First-principles data

[r2SCAN+rVV10] Ba₂Bi₂Sb [Imm2, No. 44]: net magnetic moment μ = 0.00 μB per atom
[r2SCAN+rVV10] Li₃SbS₄ [P4̄3m, No. 215]: net magnetic moment μ = 0.00 μB per atom
[r2SCAN] CaZnBeN₂ [Fmmm, No. 69]: net magnetic moment μ = 0.00 μB per atom
[r2SCAN+rVV10] KWO₂N [C2/c, No. 15]: net magnetic moment μ = 0.00 μB per atom
[r2SCAN+rVV10] cubic perovskite LaCuO₃: net magnetic moment μ = 0.00 μB per atom
[r2SCAN] YbZn₂P₂ [P3̄m1, No. 164]: net magnetic moment μ = 0.00 μB per atom
[r2SCAN] LiSr(CO₃)F [P6̄, No. 174]: net magnetic moment μ = 0.00 μB per atom
[r2SCAN+rVV10] PtSnTe [Pmn21]: net magnetic moment μ = 0.00 μB per atom
[r2SCAN+rVV10] Na₃ScBr₆ [P3̄1c, No. 163]: net magnetic moment μ = 0.00 μB per atom
[r2SCAN+rVV10] Cs9Bi2Mn2Cl7 [I4/mmm]: net magnetic moment μ = 0.00 μB per atom
[r2SCAN] Ca₄AsCl₅ [Cmmm, No. 65]: net magnetic moment μ = 0.00 μB per atom
[r2SCAN] Ge₄P₃H₇ [R3, No. 146]: net magnetic moment μ = 0.00 μB per atom
[PBE] K₂LiVO₄ [C2/m, No. 12]: net magnetic moment μ = 0.00 μB per atom
[r2SCAN] MnCu₄In [P6₃mc, No. 186]: net magnetic moment μ = 0.71 μB per atom
[r2SCAN+rVV10] Gd2CuGe6 [C2/m]: net magnetic moment μ = 0.00 μB per atom
[HSE06] Li₇O₂N [R3m, No. 160]: net magnetic moment μ = 0.00 μB per atom
[r2SCAN+U+rVV10] Li₂MnBr₄ [Cmmm, No. 65]: net magnetic moment μ = 0.00 μB per atom
[r2SCAN] LiCa₃AsO₆ [R3̄c, No. 167]: net magnetic moment μ = 0.00 μB per atom
[r2SCAN] LiCoSeCl [I212121]: net magnetic moment μ = 0.00 μB per atom
[r2SCAN] Na₃(SeO₄)F [P4̄3m, No. 215]: net magnetic moment μ = 0.00 μB per atom
[r2SCAN] SiHTe [P6₄, No. 172]: net magnetic moment μ = 0.00 μB per atom
[PBE] Hf₄RuPd [P4/mmm, No. 123]: net magnetic moment μ = 0.00 μB per atom
[PBE] Lu₂O₂(CN₂) [P3̄m1, No. 164]: net magnetic moment μ = 0.00 μB per atom
[r2SCAN] NaSnSb [R3m, No. 160]: net magnetic moment μ = 0.00 μB per atom
[optB86b-vdW] LiPaN₂ [I4₁/amd, No. 141]: net magnetic moment μ = 0.00 μB per atom
[PBE] Gd₂MnO₅ [C2/m, No. 12]: net magnetic moment μ = 0.00 μB per atom
[r2SCAN+rVV10] K₂PdPb₄ [I4/mcm, No. 140]: net magnetic moment μ = 0.00 μB per atom
[PBEsol] BaMg₂Cu₄Ge₂ [P4/mmm, No. 123]: net magnetic moment μ = 0.00 μB per atom
[PBE+U] LiNi2MnO4 [P1]: net magnetic moment μ = 0.50 μB per atom
[r2SCAN+rVV10] Cs₂PdBi₂ [Cmcm, No. 63]: net magnetic moment μ = 0.00 μB per atom
[r2SCAN] LiSr₂SbO [P4/mmm, No. 123]: net magnetic moment μ = 0.00 μB per atom
[HSE06+D3] C₂N₄S₂ [C2/m, No. 12]: net magnetic moment μ = 0.00 μB per atom